DFT results

tetragonal PtRu [P4/mmm, #123] / PBEsol+SOC / volume of the unit cell 28.27 Å³ / number of atoms in the cell 2
triclinic C6H4F4I2N2 [P-1, #2] / SevenNet-0+D3(BJ) (machine-learned potential) / cell volume V (Z = 1) 250.7 Å³
hexagonal Lu [P63/mmc, #194] / AM05 / cell volume V (2 atoms) 55.19 Å³
orthorhombic Ti4CN3 [Cmmm, #65] / SevenNet-0 (machine-learned potential) / unit cell volume (16 atoms) 155.7 Å³
rhombohedral Al2CuTi [R3m, #160] / OFR2 / cell volume V (hexagonal axes, 12 atoms) 176.1 Å³
tetragonal Y2Pd2PBiO2 [P4mm, #99] / HSE / volume of the conventional unit cell 149.0 Å³ / number of atoms in the cell 8
rhombohedral GaRbC2O6 [R-3, #148] / SevenNet-0 (machine-learned potential) / unit cell volume (hexagonal axes) 402.6 Å³ / number of atoms in the cell 30
tetragonal Sn2GaCuBa [I4mm, #107] / HISS / unit cell volume 246.6 Å³ / number of formula units Z 2
monazite-type BiPO4 [P21/c, #14] / r²SCAN / cell volume V 297.1 Å³ / number of atoms in the cell 24
orthorhombic Cr4CN3 [Cmmm, #65] / GGA-PBEsol / unit cell volume 133.2 Å³ / number of atoms in the cell 16
tetragonal Rh14CsTe2 [P4/mmm, #123] / r2SCAN+rVV10 / unit cell volume 293.4 Å³ / number of atoms in the cell 17
tetragonal CaCsBN2 [I-4m2, #119] / HSE / conventional cell volume (Z = 2) 247.4 Å³ / volume per atom 24.74 Å³